Calculated properties

According to DFT (LDA), L12 TiCo3 (remark: doubtful) has a volume of the conventional unit cell of 42.55 Å³ and a number of formula units Z of 1.